When Zn2HfSiO6 (space group P21/c) is calculated with SevenNet-0 (machine-learned potential), the unit cell volume is 200.0 Å³, the number of formula units Z is 2 and the volume per atom is 10.00 Å³.
When ordered SnMgS₀.₅Se₁.₅ (space group P3m1, No. 156) is calculated with DFT-r2SCAN, the cell volume is 244.0 Å³ and the number of atoms in the cell is 8.
When ZrPd₂ (space group Fddd, No. 70) is calculated with DFT-r2SCAN, the unit cell volume (24 atoms) is 408.8 Å³.
When ordered Cs₀.₂₅Rb₀.₇₅BaI₃ (space group Pm, No. 6) is calculated with PET-MAD-S 1.6 (machine-learned potential), the unit cell volume (20 atoms) is 960.1 Å³.
When BaGaGeH (space group P3m1, No. 156) is calculated with WC, the unit cell volume (Z = 1) is 82.93 Å³.
We ran DFT-r2SCAN on Mn₃TiN₄ (space group P4/mmm, No. 123) and found that its unit cell volume (8 atoms) is 74.88 Å³.
When cubic LiI is calculated with DFT (LDA), the cell volume is 195.5 Å³, the number of atoms in the cell is 8 and the volume per atom is 24.44 Å³.
We ran DFT-r2SCAN on Ba₂Y₂CuPtO₈ (space group Pnma, No. 62) and found that its unit cell volume (Z = 4) is 775.6 Å³.
We ran SCAN+rVV10 on Pb₂CdI₆ (space group P3̄1m, No. 162) and found that its conventional cell volume is 365.9 Å³ and its number of atoms in the cell is 9.
When C₁₈H₁₂Br₄ (space group P1̄, No. 2) is calculated with r²SCAN+rVV10, the unit cell volume (34 atoms) is 423.8 Å³ and the volume per atom is 12.46 Å³.
When NbFeSb (space group F-43m) is calculated with revPBE, the unit cell volume (12 atoms) is 214.3 Å³.
We ran DFT-r2SCAN on CaAgAuIn (space group F4̄3m, No. 216) and found that its unit cell volume (16 atoms) is 340.3 Å³.
We ran DFT-r2SCAN on ZrTi₂Pt₃Si₃ (space group P3m1, No. 156) and found that its volume of the conventional unit cell is 158.2 Å³ and its number of atoms in the cell is 9.
When HfO₂ (space group P3̄m1, No. 164) is calculated with rev-vdW-DF2, the cell volume (3 atoms) is 41.62 Å³ and the volume per atom is 13.87 Å³.
We ran DFT-PBEsol on Rh₂Pt (space group I4/mmm, No. 139) and found that its conventional cell volume is 84.03 Å³ and its number of formula units Z is 2.
When La₃YSc₂Se₃S₃ (space group Cm, No. 8) is calculated with DFT-HSE06, the cell volume V is 554.5 Å³ and the number of atoms in the cell is 24.
We ran r²SCAN+rVV10 on ZnSi4P4Br2 (space group R-3m) and found that its conventional cell volume (hexagonal axes) is 716.1 Å³ and its number of formula units Z is 3.
We ran r²SCAN+rVV10 on IrNiGeSi (space group Pmc2₁, No. 26) and found that its volume of the unit cell is 109.7 Å³ and its number of formula units Z is 2.
When KMgAs (space group P4/nmm, No. 129) is calculated with r²SCAN+rVV10, the cell volume (6 atoms) is 158.0 Å³.
We ran r²SCANh on Y2Sc2Te2Se3S2 (space group P-1) and found that its unit cell volume is 286.8 Å³ and its number of atoms in the cell is 11.
When CaNb₄O₈ (space group Cm, No. 8) is calculated with DFT-HSE06, the unit cell volume (Z = 6) is 950.8 Å³.
We ran DFT-r2SCAN on RbAuF₄ (space group Pm3̄m, No. 221) and found that its conventional cell volume (18 atoms) is 482.4 Å³.
When LuRh3B (space group Pm-3m) is calculated with DFT-PBEsol, the cell volume is 70.58 Å³, the number of atoms in the cell is 5 and the volume per atom is 14.12 Å³.
When ordered Ga₀.₅Al₀.₅N (space group R3̄m, No. 166) is calculated with PET-OMAD-S (machine-learned potential), the unit cell volume (hexagonal axes, 12 atoms) is 106.2 Å³.